Compound, Symmetry, Method, Remark, Total magnetic moment [μB per formula unit]
IrNi6Au intermetallic, "P4/mmm, tetragonal", DFT (r2SCAN), another spin order may be lower, 5.72
cesium copper selenide (Cs2Cu3Se4), "Ibam, orthorhombic", DFT (r2SCAN), -, 0.00
Mg6SbPN2, "Fm-3m, cubic", DFT (r2SCAN), -, 0.00
PdGeO3, "Pnma, orthorhombic", DFT (r2SCAN), -, 0.00
TiMnIrNi intermetallic, "Pmmm, orthorhombic", optB86b-vdW, not the ground state, 3.55
NaAl(CO3)(OH)2, "Imma, orthorhombic", DFT (r2SCAN), -, 0.00
Hf2Ni3Bi3 intermetallic, "Imm2, orthorhombic", DFT (r2SCAN), -, 0.00
La2Cu9Mn3P7, Pm, DFT-PBE, another spin order may be lower, 4.47
calcium cobalt carbide (CaCoC2), "Amm2, orthorhombic", DFT (r2SCAN), -, 0.00
Zr3Al intermetallic, "Pm-3m, cubic", DFT (r2SCAN), -, 0.00
FeCrTeO6, "P-421m, tetragonal", r²SCAN+U, -, 0.00
erbium iron boride (ErFe2B2), "I4/mmm, tetragonal", DFT-PBE, 4f moments left out, 0.00
Rb3La3Ta4NbReO21, "P1, triclinic", r²SCANh, -, 0.00
Sr5V3O12Cl, P63/m, DFT (r2SCAN), -, 0.00
barium iridium gold germanide (Ba2IrAuGe2), "P21, monoclinic", DFT-PBE, -, 0.00
lanthanum cobalt iodide (LaCoI), "P-3m1, trigonal", r²SCAN+rVV10, the magnetic order is undecided, 1.13
TaPt intermetallic, "Pmma, orthorhombic", DFT (r2SCAN), the magnetic order is undecided, 0.00
thorium beryllium gallium silicide (Th3Be2GaSi4), "P-3m1, trigonal", DFT (r2SCAN), -, 0.00
Eu2SAt2, "R-3m, rhombohedral", r²SCAN+rVV10, -, 14.0
strontium nickel silicide (SrNiSi3), "I4mm, tetragonal", DFT-PBEsol, -, 0.00
Mg2NiO3, P-3m1, PBEsol+SOC, -, 2.00
Ca2(CN2)Te, C2/m, DFT (r2SCAN), -, 0.00
Fe2PdPtNi4B4, "Amm2, orthorhombic", WC, another spin order may be lower, 4.18
lead iron niobium oxide (Pb2FeNbO6), "Fm-3m, cubic", DFT (LDA), not the ground state, 4.54
GdGaAl22Ge6O48, "P1, triclinic", DFT (r2SCAN), the magnetic order is undecided, 7.00
LiCd3 intermetallic, "P63/mmc, hexagonal", DFT (r2SCAN), -, 0.00
rubidium iron sulfide (Rb4FeS4), "P42/nmc, tetragonal", r²SCAN+rVV10, -, 4.00
BaAgP3O9, P-6c2, r²SCAN+rVV10, -, 0.00
manganese indium tin sulfide (MnInSn2S5), "P21, monoclinic", r²SCAN+rVV10, -, 0.00
calcium zinc arsenide (CaZn2As2), "P-3m1, trigonal", r²SCAN+rVV10, -, 0.00
Sr2BC3N3, Pm, DFT (r2SCAN), -, 0.00
LiBeBN2, "Cccm, orthorhombic", DFT (r2SCAN), -, 0.00